DFT results

We ran r2SCAN on Li8Sb2Te (Immm) and found that its unit-cell volume (Z = 2) is 422.6 Å³.

We ran r2SCAN on Na2NiTe2 (#36) and found that its unit-cell volume is 525.0 Å³, its number of formula units Z is 4 and its volume per atom is 26.25 Å³.

We ran SevenNet-l3i5 (machine-learned potential) on half-Heusler YPdSb (#216) and found that its unit-cell volume (12 atoms) is 289.6 Å³.

When ScMg2 (#63) is calculated with r2SCAN, the unit-cell volume is 278.5 Å³, the number of formula units Z is 4 and the volume per atom is 23.21 Å³.

We ran PBEsol on MgCd2SSe2 (#44) and found that its unit-cell volume (12 atoms) is 314.4 Å³.

We ran r2SCAN+D3(BJ) on C4H11NO2Te (#31) (remark: doubtful: it relaxed to a cell whose proportions differ from the given one's by over 8%) and found that its unit-cell volume is 340.6 Å³, its number of formula units Z is 2 and its volume per atom is 8.963 Å³.

We ran r2SCAN on AuPt2CoGe2 (#187) and found that its unit-cell volume is 89.44 Å³ and its number of formula units Z is 1.

We ran LDA on Ba2SrSc4O9 (#166) and found that its unit-cell volume (hexagonal axes) is 649.2 Å³ and its number of atoms in the cell is 48.

When Ti2MoSi6 (#21) is calculated with MACE-MPA-0 (machine-learned potential), the unit-cell volume is 249.2 Å³ and the number of formula units Z is 2.

When TmLi2In (#225) is calculated with PBEsol, the unit-cell volume is 324.3 Å³ and the number of atoms in the cell is 16.

We ran r2SCAN on Sr8SbAs3 (#38) and found that its unit-cell volume is 820.0 Å³ and its number of formula units Z is 2.

When V2MnSn3Si3 (#5) is calculated with PBEsol, the unit-cell volume is 279.5 Å³ and the number of atoms in the cell is 18.